cubic HfMnRhFe in F-43m; mBEEF (remark: another spin order may be lower); net magnetic moment 5.09 μB per formula unit
CeCu5Au in Pnma; r2SCAN; net magnetic moment 0.00 μB per formula unit
hexagonal ZrTa2B6 in P6/mmm; r2SCAN; net magnetic moment 0.00 μB per formula unit
cubic Rb2OsBr6 in Fm-3m; r2SCAN (remark: another spin order may be lower); net magnetic moment 2.00 μB per formula unit